{"formula": "Ru2Al7", "sg": "P-31m", "xc": "DFT-r2SCAN", "mass per unit volume [g/cm³]": 4.896, "average distance from each atom to its closest neighbor [Å]": 2.631, "lattice parameter a [Å]": 4.855, "c lattice constant [Å]": 6.496, "mean bond length between the Ru site and its 12 nearest neighbours [Å]": 2.715}
{"formula": "Rb3VSe4", "sg": "I-43m", "xc": "DFT-HSE06", "mass per unit volume [g/cm³]": 3.613, "average distance from each atom to its closest neighbor [Å]": 2.695, "lattice parameter a [Å]": 8.305, "mean bond length between the Rb site and its 4 nearest neighbours [Å]": 3.393}
{"formula": "amorphous CoFeBP (atomic ratio Co:Fe:B:P = 39:34:22:5)", "xc": "DFT-r2SCAN", "remark": "a learned potential made the glass", "dens. [g/cm³]": 7.64}
{"formula": "Mn4CoIrSi2", "sg": "P-4m2", "xc": "DFT-r2SCAN", "mass per unit volume [g/cm³]": 9.12}
{"formula": "SbAsBi6", "sg": "R3m", "xc": "DFT-r2SCAN", "mass per unit volume [g/cm³]": 8.646, "average distance from each atom to its closest neighbor [Å]": 2.894, "lattice parameter a [Å]": 8.860, "c lattice constant [Å]": 12.29, "average distance from the Bi site to its first coordination shell [Å]": 3.000}
{"formula": "Ga12PoS11", "sg": "P1", "xc": "HSE06+D3", "mass per unit volume [g/cm³]": 4.44, "E_hull (compound itself excluded from the hull) [meV atom⁻¹]": 18}
{"formula": "double perovskite La2MgMnO6", "xc": "r2SCAN+U", "mass per unit volume [g/cm³]": 6.43, "E_hull (compound itself excluded from the hull) [meV atom⁻¹]": -77}
{"formula": "amorphous Hf–Al–Si–O (19.9 at.% Hf, 9.8 at.% Al, 5.2 at.% Si and 65 at.% O)", "xc": "r2SCAN+rVV10", "remark": "a learned potential made the glass", "mass density ρ_m [g/cm³]": 6.720, "modulus of elasticity in tension [GPa]": 126.402, "average cation coordination": 5.417, "average bond length [Å]": 1.985, "energy of formation from the elements [eV/atom]": -3.445}
{"formula": "Ti3NbAl4", "sg": "Pm", "xc": "DFT-r2SCAN", "mass per unit volume [g/cm³]": 4.409, "average distance from each atom to its closest neighbor [Å]": 2.722, "lattice parameter a [Å]": 5.211, "b lattice parameter [Å]": 4.559, "c lattice constant [Å]": 5.460, "angle β between the conventional lattice vectors a and c [°]": 90.17}
{"formula": "YNiInO5", "sg": "Pbam", "case": "no spin", "xc": "r2SCAN+U", "mass per unit volume [g/cm³]": 6.10}
{"formula": "amorphous CoHfB (atomic ratio Co:Hf:B = 63:17:20)", "xc": "DFT-r2SCAN", "remark": "a learned potential made the glass", "mass density ρ_m [g/cm³]": 10.244, "energy of formation from the elements [eV/atom]": -0.142}
{"formula": "double perovskite Ba2NiMoO6", "sg": "Fm-3m", "xc": "r2SCAN+U", "mass per unit volume [g/cm³]": 6.64, "E_hull (compound itself excluded from the hull) [meV atom⁻¹]": -23}
{"formula": "SrCu2Te2", "sg": "P-3m1", "xc": "r2SCAN+rVV10", "remark": "elastically unstable", "mass per unit volume [g/cm³]": 6.23}
{"formula": "SiS2", "sg": "Pmc21", "xc": "r2SCAN+rVV10", "mass per unit volume [g/cm³]": 2.37, "E_coh [eV/atom]": 4.34, "measured": "SiS2 (Ibam): cohesive energy 4.21 eV per atom (heats of formation); SiS2 (orthorhombic, Ibam): density 2.02 g/cm³"}
{"formula": "PdAg2", "sg": "P-3m1", "xc": "DFT-r2SCAN", "mass per unit volume [g/cm³]": 10.91, "E_coh [eV/atom]": 3.34, "DOS at E_F [per eV per atom]": 0.354}
{"formula": "TiCu2As2", "sg": "P-3m1", "xc": "DFT-r2SCAN", "mass per unit volume [g/cm³]": 6.78, "E_hull (compound itself excluded from the hull) [meV atom⁻¹]": 13, "E_coh [eV/atom]": 4.05, "DOS at E_F [per eV per atom]": 0.21}